Computed values

[r2SCAN meta-GGA] Y4NiPt3 (Pm): heat of formation = -1.11 eV per atom
[r2SCAN meta-GGA] InHf4S7 (R-3m): heat of formation = -1.56 eV per atom
[r2SCAN meta-GGA] Ca2CoC (I-42d): number of interstitial electrons per formula unit = 0.04
[r²SCAN+rVV10] Cs2ZrBr4Cl2 (C2/m): occupied Cl 3p band center relative to the valence band maximum = -1.82 eV
[HSE06+D3] SrSiAs2 (I-42d): theoretical bandgap = 1.28 eV
[r²SCAN+rVV10 shifted to the HSE06 gap] C11H9NO2Se (P-1): refractive index extrapolated to infinite wavelength = 1.81, high-frequency dielectric constant ε∞ = 3.26, refractive index at 589 nm = 1.85, zero-frequency electronic birefringence Δn(0) = 0.192, 589 nm birefringence = 0.212, Vd = 26
[r²SCAN+rVV10] C10H12Br4CoN2 (P-1): local magnetic moment on Co = 2.50 μB
[r²SCAN+U] LiCrGe2O6 (P21/c): density of states effective mass for electrons = 2.9 m_0, conduction band effective density of states Nc at room temperature = 1.2e+20 cm⁻³, E(next same-spin CB) − E(lowest CB) = 0.00 eV, opposite-spin CB edge relative to the overall CB minimum = 0.31 eV, valence-band hole effective mass = 7.8 m_0, density-of-states mass md* for holes = 5.9 m_0
[r2SCAN meta-GGA] BiCuMo2O8 (P1): electron effective mass = 1.40 m_0
[r2SCAN meta-GGA] La3Cu8Ga3 (C2/m): optical dielectric constant (real part, 633 nm) = -4.8, Im(ε) at 633 nm = 17
[r²SCAN with HSE06 band edges] HfO2 (Pca2_1), rhodium-for-hafnium substitution (Rh_Hf) (remark: further charges may be stable): no. of unpaired electrons for defect charge +2 = 3, no. of unpaired electrons for defect charge +1 = 2, no. of unpaired electrons for defect charge 0 = 1, no. of unpaired electrons for defect charge -1 = 0.00, no. of unpaired electrons for defect charge -2 = 1, no. of unpaired electrons for defect charge -3 = 0.00
[HSE06 hybrid DFT] SrHfSi3O9 (P-6c2), fluorine-for-oxygen substitution (F_O), site 12l at 0.09 0.39 0.12: charge-state transition level (+/−) referenced to the VBM = 5.22 eV, charge-state transition level (+/−) under the CBM = 1.33 eV
[r2SCAN meta-GGA] Bi2OS2 (Cmc2_1): mean LO phonon frequency ωLO = 35 meV
[DFT-LDA] Zr8AlIn (P4/m): volume per atom = 20.8 Å3/atom
[r2SCAN meta-GGA] CaPd6Pt6 (Immm): Drude plasma frequency = 4.02 eV, RMS Fermi velocity = 3.15 ×10⁵ m/s, product of electrical resistivity ρ and carrier mean free path λ = 10.8 ×10⁻¹⁶ Ω m², ωp,min = 3.67 eV, highest plasma frequency ωp in any direction = 4.49 eV, product of bulk resistivity and mean free path (ρ0λ) along the optimal axis = 9.42 ×10⁻¹⁶ Ω m²
[r2SCAN meta-GGA] Cu2NiMnO4 (C2/c): rigidity modulus = 57 GPa, E = 154 GPa